| Formula | Symmetry | Method | dNN(F–F) [Å] | Na–F nearest-neighbor distance [Å] | K–F nearest-neighbor distance [Å] |
|---|---|---|---|---|---|
| monoclinic F6K3Na | C2/c, no. 15 | r²SCAN | 1.98 | 2.15 | 2.59 |